First-principles data

According to r²SCAN, tetragonal Pd8Ag (space group I4/mmm) (+1.2% biaxial strain in the (001) plane) has a strain along the (001) plane normal of -1.815 %.
At the r²SCAN level, VCrNi8 (space group P4/m) (-2.4% biaxial strain in the (001) plane) shows a strain along the (001) plane normal of 3.017 %.
At the r²SCAN level, tetragonal HfPt2Au (space group I4/mmm) (-1% biaxial strain in the (001) plane) shows a strain along the (001) plane normal of 1.113 %.